Within r2SCAN + spin-orbit coupling, CrFeNi2 [P4/mmm] is found to have a Ni orbital magnetic moment (spin quantization axis along c) of 0.013 Bohr magnetons and an orbital magnetic moment of nickel with spins along the a axis of 0.015 Bohr magnetons.
Within r2SCAN + spin-orbit coupling, CuO (copper(II) oxide) [P4_2/mmc] is found to have a Cu orbital magnetic moment (spin quantization axis along c) of 0.019 Bohr magnetons and a Cu orbital magnetic moment (spin quantization axis along [110]) of 0.042 Bohr magnetons.